Fe₆GaGe₂ (P6̄2m) / PBEsol / volume of the unit cell 106.7 Å³ / number of atoms in the cell 9
BiK₃MgO₆Zn (C2) / PBEsol / volume of the unit cell (24 atoms) 326.0 Å³
In₃Pt₂ (P3̄m1) / r²SCAN+rVV10 / volume of the unit cell 99.25 Å³ / number of atoms in the cell 5
GaInN₆Sc₄ (P3m1) / PBEsol / volume of the unit cell 133.0 Å³ / number of atoms in the cell 12
AuFe₁₆Ir (C2/m) / PBEsol / volume of the unit cell (Z = 2) 418.8 Å³
ZnInGeN3 (Cc) / r²SCAN / volume of the unit cell 607.7 Å³ / number of atoms in the cell 48
rhombohedral F₃Ga / PBEsol / volume of the unit cell (hexagonal axes, 24 atoms) 281.2 Å³ / volume per atom 11.72 Å³
TaV₂W (Fm3̄m) / vdW-DF / volume of the unit cell (16 atoms) 251.3 Å³
SiGe11 (P3m1) / PET-OMAD-S (machine-learned potential) / volume of the unit cell (Z = 1) 269.9 Å³
Ti3SbH2 (P42/mmc) / r²SCAN / volume of the unit cell (Z = 2) 149.4 Å³ / volume per atom 12.45 Å³
Br₅Cs₂Sc (P4/mmm) / MS0 / volume of the unit cell (Z = 1) 334.4 Å³
Cu₂NiSr (R3̄m) / SevenNet-0 (machine-learned potential) / volume of the unit cell (hexagonal axes) 230.6 Å³ / number of atoms in the cell 12 / volume per atom 19.21 Å³